First-principles data

r²SCAN+U predicts that FeNaCs2F6 (space group Fm-3m, no. 225) has a magnetic moment per formula unit of 0.00 μB.
r²SCAN+rVV10 predicts that AgC3ON3 (space group Pbca, no. 61) has a magnetic moment per formula unit of 0.00 μB.